Computed values

Compound & Symmetry & Theory & V$_{zz}$(Co) [×10²¹ V/m²] & η$_Q$(Co) & Modulus of the cobalt nuclear quadrupole coupling e²Qq/h [MHz] & Highest pure quadrupole resonance frequency of cobalt [MHz] \\
\hline
orthorhombic intermetallic Sc$_3$Co & No. 62 & DFT-r2SCAN & 6.71 & 0.44 & 68.2 & 14.3 \\